First-principles data

According to r2SCAN+rVV10, gallium orthoniobate (GaNbO₄) (space group I4̄, No. 82) has a theoretical least direct gap slope with log volume of -0.42 eV and a hydrostatic bulk modulus of 5.7 GPa.